Calculated properties

SmRh3B [Pm-3m] / r2SCAN / net moment without 4f moments: 0.58 μB per formula unit / magnetisation without 4f moments: 0.092 T / spin polarisation at Fermi level percent without 4f moments: -8
Pr2Ni7 [R-3m] / r2SCAN / net moment without 4f moments: 1.63 μB per formula unit / magnetisation without 4f moments: 0.14 T / spin polarisation at Fermi level percent without 4f moments: -44
Pm6NiBr10 (promethium nickel bromide) [P-1] / r²SCAN+rVV10 / net moment without 4f moments: 0.00 μB per formula unit
Rb2PrPuO6 [Fm-3m] / r2SCAN / net moment without 4f moments: 0.00 μB per formula unit
PrCoSi (praseodymium cobalt silicide) [P4/nmm] / r2SCAN / net moment without 4f moments: 0.00 μB per formula unit
Sm-Fe-Ga compound SmFe2Ga8 [Pbam] / r2SCAN / net moment without 4f moments: 0.00 μB per formula unit
Sr2SmCu2GaO7 [Ima2] / r2SCAN / net moment without 4f moments: 0.00 μB per formula unit
TbCr6Ge6 (terbium chromium germanide) [Amm2] / r2SCAN / net moment without 4f moments: 0.00 μB per formula unit